Computed values

Formula, Space group, Case, Method, Remark, Result
MnGaAl, P4/nmm, "double counting: fixed, bands: r2scan, kelvin: 600, wavelength: 5000", r2SCAN+DMFT at 600 K with a fixed double counting, -, energy gap of the paramagnetic phase in the DMFT optical-response calculation 0.0 eV; DMFT reflectance at 5000 nm 79 %
magnesium germanium nitride (MgGeN2), "I-42d, tetragonal", -, r2SCAN+rVV10, -, volume 11.7 A^3/atom
CaYPt2, P4/mmm, -, r²SCAN, -, unscreened Drude ħω_p 6.12 eV; lowest plasmon energy 10.79 eV; plasmonic figure of merit −ε′/ε″ at 633 nm 0.82; opaque-surface solar absorptance α_sol 36 %; VLT (10 nm film) 38 %; spectral width of the hyperbolic regime 0.00 eV
Cd2B9N9, "P2/m, monoclinic", "wavelength: 633, thickness: 10", r²SCAN, -, minimum plasma frequency over polarization directions 0.00 eV; ratio of the two largest principal plasma energies (smaller/larger) 0.99; width of the transparency window above the lowest plasmon 2.55 eV; R at 633 nm 66 %; plasmonic figure of merit −ε′/ε″ at 633 nm 0.00; CIELAB lightness 83
yttrium sulfide (Y2S3), "Pbcn, orthorhombic", -, TASK, -, calculated direct–fundamental bandgap difference (TASK) 0.09 eV
CsTh2I5, "P1, triclinic", -, r2SCAN+rVV10, -, ρ_calc 6.28 g/cm^3; energy above the lowest-energy combination of other phases 55 meV per atom; cohesive energy of the solid 3.92 eV per atom; D(E_F) 0.11 per eV per atom
amorphous HfSiO4, -, -, r2SCAN+rVV10, a learned potential made the glass, clamped-ion relative permittivity 3.09; static permittivity ε_s 9.43
MgNb4VO12, "P1, triclinic", -, r2SCAN+U, -, energy above the convex hull 76 meV per atom; ρ_calc 4.82 g/cm^3
Ag2CdGeS4, Pna21, -, r²SCAN, -, highest linear electro-optical (Pockels) coefficient 4.11 pm/V; max. electro-optic FOM (n³r) 66.9 pm/V; maximum n³r/ε with ε along the applied field 7.12 pm/V
LaNb7O19, "P321, trigonal", "La(3d) photoemission peak, reference: fcc lanthanum, in space group 225", r²SCAN, -, initial-state term of the binding energy shift ΔE_B -2.93 eV
SbSe2, "C2/m, monoclinic", under biaxial strain of +2% in the (001) plane, rVV10, -, volume 29.2 A^3/atom
barium metavanadate (BaV2O6), "C222, orthorhombic", -, r²SCAN, -, volume 15.8 A^3/atom
NiSnSe4, "Imma, orthorhombic", -, r²SCAN, -, Fermi-level DOS projected onto Ni 3d orbitals (per eV per Ni atom) 0.15; Fermi-level DOS projected onto Sn 5s orbitals (per eV per Sn atom) 0.002; Fermi-level DOS projected onto Sn 5p orbitals (per eV per Sn atom) 0.014; Fermi-level DOS projected onto Se 4p orbitals (per eV per Se atom) 0.25
HfRhCoGa, "F-43m, cubic", -, GGA-PBEsol, -, density of states N(E) averaged over approximately E_F ± 0.2 eV 0.534 states/eV per atom; average band velocity magnitude at E_F 3.558 10⁵ m/s; near-E_F spin polarization 26.09 %; shear modulus (VRH average) 58.49 GPa; VRH Young's modulus 159.5 GPa; elastic stiffness c11 236.7 GPa
Cu2ZnSiTe3S, "Cm, monoclinic", for T = 300 K, r²SCAN, -, phonon thermal conductivity along the a axis 6.0 W m⁻¹ K⁻¹; κ_L along b 6.4 W m⁻¹ K⁻¹; κ_lat (c axis) 5.9 W m⁻¹ K⁻¹
SrPb2(BO3)2, "P-3, trigonal", -, r2SCAN+rVV10, -, Sr-site V_zz -6.39 ×10²¹ V/m²; EFG asymmetry parameter η at the Sr site 0.00; magnitude of the Sr quadrupole coupling constant 47.2 MHz; highest-frequency Sr NQR line 7.86 MHz; Pb-site V_zz -34.9 ×10²¹ V/m²; EFG asymmetry parameter η at the Pb site 0.00